DFT results

* SrAs2S4 (#1): r2SCAN + spin-orbit coupling hole-band spin splitting 21 meV, conduction-band spin splitting 19 meV